Q: What does r2SCAN+rVV10 give for (H$_{3}$O)C$_{2}$O$_{2}$Cl$_{3}$·5H$_{2}$O (space group P$\bar{1}$, triclinic)?
A: The conduction-band effective mass at 15° from the normal to the (001) plane is 20 m0.

Task: estimate the r²SCAN result for Bi3 Br2 Li1 O4 (space group Amm2, orthorhombic).
Answer: occupation n_4p per Br atom 5.5 and Br 4p-band center vs. VBM (occupied states) -1.33 eV

Task: estimate the r2SCAN+rVV10 result for C$_{10}$H$_{6}$F$_{4}$O$_{4}$ (space group P2$_{1}$/c, monoclinic).
Answer: stiffness coefficient c$_{44}$ 6.8 GPa, stiffness coefficient c$_{55}$ 2.8 GPa, stiffness coefficient c$_{66}$ 9.0 GPa, stiffness coefficient c$_{15}$ 0.5 GPa, stiffness coefficient c$_{25}$ 0.5 GPa and stiffness coefficient c$_{35}$ -0.6 GPa

Q: What does r²SCAN give for Ga4 In3 Zn2 (space group P$\bar{1}$, triclinic)?
A: The stiffness coefficient c$_{44}$ is 14.1 GPa, the stiffness coefficient c$_{55}$ is 12.7 GPa, the stiffness coefficient c$_{66}$ is 7.9 GPa, the stiffness coefficient c$_{14}$ is 4.2 GPa, the stiffness coefficient c$_{15}$ is 0.1 GPa and the stiffness coefficient c$_{16}$ is 0.3 GPa.